{"compound": "TiMn2Ge2", "space_group": "I4/mmm", "method": "DFT-PBE", "net moment [μB/formula unit]": 4.34}
{"compound": "Sc7IrBr12", "space_group": "R-3", "method": "r2SCAN+rVV10", "net moment [μB/formula unit]": 0.00}
{"compound": "PrPt2B2C", "space_group": "I4/mmm", "method": "r2SCAN+rVV10", "remark": "4f moments left out", "net moment [μB/formula unit]": 0.00}
{"compound": "B2 MnZn", "method": "LDA (VWN)", "net moment [μB/formula unit]": 0.00}
{"compound": "Co2CuGe3", "space_group": "Pnma", "method": "DFT-r2SCAN", "net moment [μB/formula unit]": 0.00}
{"compound": "Zr5Sb3", "space_group": "P63/mcm", "method": "r2SCAN+rVV10", "remark": "the magnetic order is undecided", "net moment [μB/formula unit]": 1.31}
{"compound": "Al2CrS4", "space_group": "I-4", "method": "DFT-r2SCAN", "net moment [μB/formula unit]": 0.00}
{"compound": "YMn2Ge2", "space_group": "I4/mmm", "method": "r2SCAN+SOC", "remark": "other calculations of this phase find no net moment", "net moment [μB/formula unit]": 7.38}